Calculated properties

compound & symmetry & system & functional & result \\
\hline
GaSO4F & No. 2 & for T = 300 K & r2SCAN & lattice thermal conductivity within one 100 nm grain (a) 4.2 W/(m K); lattice thermal conductivity within one 100 nm grain (b) 3.2 W/(m K); lattice thermal conductivity within one 100 nm grain (c) 3.6 W/(m K) \\
AuGaS2 & Cc & at 600 K & r2SCAN & lattice thermal conductivity within one 100 nm grain (a) 1.2 W/(m K); lattice thermal conductivity within one 100 nm grain (b) 0.61 W/(m K); lattice thermal conductivity within one 100 nm grain (c) 0.78 W/(m K) \\
Sr2CoSe3O9 & No. 2 & for T = 300 K & r2SCAN+U & lattice thermal conductivity within one 100 nm grain (a) 1.1 W/(m K); lattice thermal conductivity within one 100 nm grain (b) 1.1 W/(m K); lattice thermal conductivity within one 100 nm grain (c) 1.3 W/(m K) \\
MoGd6O12 & No. 148 & for T = 300 K & r2SCAN & lattice thermal conductivity within one 100 nm grain (a) 2.2 W/(m K); lattice thermal conductivity within one 100 nm grain (b) 2.2 W/(m K); lattice thermal conductivity within one 100 nm grain (c) 2.5 W/(m K) \\
Sr4LaO(BO3)3 & Cm & at 300 K & r2SCAN & lattice thermal conductivity within one 100 nm grain (a) 1.0 W/(m K); lattice thermal conductivity within one 100 nm grain (b) 1.0 W/(m K); lattice thermal conductivity within one 100 nm grain (c) 1.5 W/(m K) \\
double perovskite FeCoLa2O6 & No. 148 & for T = 300 K & r2SCAN+U & lattice thermal conductivity within one 100 nm grain (a) 2.7 W/(m K); lattice thermal conductivity within one 100 nm grain (b) 2.7 W/(m K); lattice thermal conductivity within one 100 nm grain (c) 3.1 W/(m K) \\
Ga4TiO8 & C2/m & at 600 K & r2SCAN & lattice thermal conductivity within one 100 nm grain (a) 2.2 W/(m K); lattice thermal conductivity within one 100 nm grain (b) 6.7 W/(m K); lattice thermal conductivity within one 100 nm grain (c) 2.8 W/(m K) \\
FeGd3O6 & No. 36 & for T = 300 K & r2SCAN+U & lattice thermal conductivity within one 100 nm grain (a) 2.7 W/(m K); lattice thermal conductivity within one 100 nm grain (b) 2.4 W/(m K); lattice thermal conductivity within one 100 nm grain (c) 3.7 W/(m K) \\
Ba2NdAlO5 & P21 & at 300 K & r2SCAN & lattice thermal conductivity within one 100 nm grain (a) 0.91 W/(m K); lattice thermal conductivity within one 100 nm grain (b) 1.0 W/(m K); lattice thermal conductivity within one 100 nm grain (c) 0.87 W/(m K) \\
Sr3Mn2O6 & R-3c & at 600 K & r2SCAN+U & lattice thermal conductivity within one 100 nm grain (a) 2.2 W/(m K); lattice thermal conductivity within one 100 nm grain (b) 2.2 W/(m K); lattice thermal conductivity within one 100 nm grain (c) 3.2 W/(m K) \\
ZnSiTeO6 & No. 163 & for T = 600 K & r2SCAN & lattice thermal conductivity within one 100 nm grain (a) 3.7 W/(m K); lattice thermal conductivity within one 100 nm grain (b) 3.7 W/(m K); lattice thermal conductivity within one 100 nm grain (c) 2.2 W/(m K) \\
SrSiO3 & No. 33 & for T = 300 K & r2SCAN & lattice thermal conductivity within one 100 nm grain (a) 2.9 W/(m K); lattice thermal conductivity within one 100 nm grain (b) 1.7 W/(m K); lattice thermal conductivity within one 100 nm grain (c) 3.4 W/(m K) \\
CaZrB2O6 & No. 148 & for T = 600 K & r2SCAN & lattice thermal conductivity within one 100 nm grain (a) 3.5 W/(m K); lattice thermal conductivity within one 100 nm grain (b) 3.5 W/(m K); lattice thermal conductivity within one 100 nm grain (c) 2.1 W/(m K) \\
InS & No. 194 & for T = 300 K & r2SCAN+rVV10 & lattice thermal conductivity within one 100 nm grain (a) 8.1 W/(m K); lattice thermal conductivity within one 100 nm grain (b) 8.1 W/(m K); lattice thermal conductivity within one 100 nm grain (c) 1.0 W/(m K) \\
Ru3Zr2Sb2 & No. 160 & for T = 600 K & r2SCAN & lattice thermal conductivity within one 100 nm grain (a) 4.6 W/(m K); lattice thermal conductivity within one 100 nm grain (b) 4.6 W/(m K); lattice thermal conductivity within one 100 nm grain (c) 3.9 W/(m K) \\
matlockite-type BaClF & - & for T = 300 K & r2SCAN & lattice thermal conductivity within one 100 nm grain (a) 2.6 W/(m K); lattice thermal conductivity within one 100 nm grain (b) 2.6 W/(m K); lattice thermal conductivity within one 100 nm grain (c) 1.6 W/(m K) \\
AuCsS3 & No. 15 & for T = 300 K & r2SCAN+rVV10 & lattice thermal conductivity within one 100 nm grain (a) 1.2 W/(m K); lattice thermal conductivity within one 100 nm grain (b) 0.37 W/(m K); lattice thermal conductivity within one 100 nm grain (c) 0.80 W/(m K) \\
BeKP3O9 & No. 19 & for T = 300 K & r2SCAN & lattice thermal conductivity within one 100 nm grain (c) 0.92 W/(m K) \\
Ta2NiTe2O10 & No. 2 & for T = 300 K & r2SCAN+U & lattice thermal conductivity within one 100 nm grain (a) 3.1 W/(m K); lattice thermal conductivity within one 100 nm grain (b) 3.1 W/(m K); lattice thermal conductivity within one 100 nm grain (c) 3.8 W/(m K) \\
monoclinic NiP2 & - & for T = 300 K & r2SCAN & lattice thermal conductivity within one 100 nm grain (a) 14 W/(m K); lattice thermal conductivity within one 100 nm grain (b) 23 W/(m K); lattice thermal conductivity within one 100 nm grain (c) 27 W/(m K) \\
RbAuO & I4/mmm & at 300 K & r2SCAN & lattice thermal conductivity within one 100 nm grain (a) 1.2 W/(m K); lattice thermal conductivity within one 100 nm grain (b) 1.2 W/(m K); lattice thermal conductivity within one 100 nm grain (c) 1.3 W/(m K) \\
GaCa3As3 & No. 62 & for T = 300 K & r2SCAN & lattice thermal conductivity within one 100 nm grain (a) 1.2 W/(m K); lattice thermal conductivity within one 100 nm grain (b) 2.5 W/(m K); lattice thermal conductivity within one 100 nm grain (c) 1.0 W/(m K) \\
ZnGeAsP & No. 24 & for T = 600 K & r2SCAN & lattice thermal conductivity within one 100 nm grain (a) 4.7 W/(m K); lattice thermal conductivity within one 100 nm grain (b) 5.0 W/(m K); lattice thermal conductivity within one 100 nm grain (c) 4.4 W/(m K) \\
Sn2Ca5P6 & No. 55 & for T = 600 K & r2SCAN & lattice thermal conductivity within one 100 nm grain (a) 0.92 W/(m K); lattice thermal conductivity within one 100 nm grain (b) 0.77 W/(m K); lattice thermal conductivity within one 100 nm grain (c) 1.5 W/(m K) \\
CoGe & Pnma & at 300 K & r2SCAN & lattice thermal conductivity within one 100 nm grain (a) 14 W/(m K); lattice thermal conductivity within one 100 nm grain (b) 9.5 W/(m K); lattice thermal conductivity within one 100 nm grain (c) 9.5 W/(m K) \\
terlinguaite (Hg2OCl) & - & for T = 300 K & r2SCAN & lattice thermal conductivity within one 100 nm grain (a) 0.80 W/(m K); lattice thermal conductivity within one 100 nm grain (b) 0.90 W/(m K); lattice thermal conductivity within one 100 nm grain (c) 0.78 W/(m K) \\
VAlGd3S7 & No. 173 & for T = 300 K & r2SCAN & lattice thermal conductivity within one 100 nm grain (a) 1.1 W/(m K); lattice thermal conductivity within one 100 nm grain (b) 1.1 W/(m K); lattice thermal conductivity within one 100 nm grain (c) 1.9 W/(m K) \\
CrCu2S4 & No. 111 & for T = 300 K & r2SCAN+rVV10 & lattice thermal conductivity within one 100 nm grain (a) 7.4 W/(m K); lattice thermal conductivity within one 100 nm grain (b) 7.4 W/(m K); lattice thermal conductivity within one 100 nm grain (c) 1.1 W/(m K) \\
TbRbS2 & No. 166 & for T = 300 K & r2SCAN+rVV10 & lattice thermal conductivity within one 100 nm grain (a) 3.9 W/(m K); lattice thermal conductivity within one 100 nm grain (b) 3.9 W/(m K); lattice thermal conductivity within one 100 nm grain (c) 1.9 W/(m K) \\
BiSr3P & No. 62 & for T = 300 K & r2SCAN+rVV10 & lattice thermal conductivity within one 100 nm grain (a) 0.67 W/(m K); lattice thermal conductivity within one 100 nm grain (b) 0.81 W/(m K); lattice thermal conductivity within one 100 nm grain (c) 0.61 W/(m K) \\
Ba3Sc2O5Te & P4/mmm & at 600 K & r2SCAN & lattice thermal conductivity within one 100 nm grain (a) 2.1 W/(m K); lattice thermal conductivity within one 100 nm grain (b) 2.1 W/(m K); lattice thermal conductivity within one 100 nm grain (c) 0.89 W/(m K) \\
demicheleite-(Cl) (BiSCl) & - & for T = 300 K & r2SCAN+rVV10 & lattice thermal conductivity within one 100 nm grain (a) 0.50 W/(m K); lattice thermal conductivity within one 100 nm grain (b) 2.2 W/(m K); lattice thermal conductivity within one 100 nm grain (c) 0.59 W/(m K) \\